DFT results

With r²SCAN, we obtain for amorphous Zr51Hf35Zn14 oxide (remark: a learned potential made the glass) a static dielectric constant of 20.344. Calculations on amorphous Ge18Se70Te12 with r²SCAN (remark: a learned potential made the glass) yield a static dielectric constant of 10.211.